Formula & Symmetry & Functional & Bulk modulus [GPa] \\
\hline
TmAgSn & P-62m & r²SCAN & 83 \\
Hf2InPt9 & No. 123 & r²SCAN & 236 \\
Bi2K2MgSr & No. 115 & PBE0 & 18 \\
ReRh2Ti3 & No. 123 & r²SCAN & 217 \\
CrPTe & P213 & r²SCAN & 84 \\
CeGe2Ni & No. 63 & r²SCAN & 97 \\
W3TiSi8 & P4/mmm & PET-OMAD-S (machine-learned potential) & 190 \\
Al2AsCuTe2 & No. 119 & LDA & 68 \\
HgK2O6Te2 & No. 2 & r²SCAN & 35 \\
Ca3GeN & Pm-3m & r²SCAN & 61 \\
Al2NiPt & No. 225 & r²SCAN & 191 \\
PdSbSr & No. 187 & r2SCAN+rVV10 & 61 \\
Ge5Si7 & No. 156 & PBEsol & 83 \\
AsGa2In2N3 & No. 25 & PET-OMat-S (machine-learned potential) & 104 \\
LiNaTe2Zn & No. 156 & r²SCAN & 28 \\
Ho2O14S2Te2Zn & No. 2 & r²SCAN & 54 \\
C2HfSi & No. 8 & PET-OMAD-S (machine-learned potential) & 139 \\
CuHg2InSe4 & No. 8 & r2SCAN+rVV10 & 54 \\
Ge7Ir5 & No. 107 & r²SCAN & 188 \\
AuGdPb & No. 216 & r²SCAN & 78 \\
AuCa4Zn3 & No. 25 & r²SCAN & 39 \\
CsF7Sc2 & No. 65 & SevenNet-0 (machine-learned potential) & 73 \\
MoSi & P4/nmm & r²SCAN & 234 \\
Bi2Cu2O4Se2Zr & No. 139 & r²SCAN & 114 \\
FeMgO5P & No. 9 & r2SCAN+U & 121 \\
In3La5O & No. 140 & r²SCAN & 46 \\
BaB2Se6 & Cmce & r2SCAN+rVV10 & 31 \\
FeTaTe2 & Cm & r2SCAN+rVV10 & 46 \\
EuIn2 & No. 194 & r²SCAN & 44 \\
CaMn2O6Y & No. 31 & r2SCAN+U & 187 \\
AgBaAs & P-6m2 & optB88-vdW & 52 \\
MgSrTe2 & No. 166 & LDA & 46 \\